| compound | symmetry | method | remark | enthalpy of mixing ΔH_mix from the R3 end members Nb3WO6 and Ta3WO6 [meV atom⁻¹] |
|---|---|---|---|---|
| TaNb2WO6 | R3 | PBEsol | doubtful: the cell and its end members may not have kept one structure | -1.246 |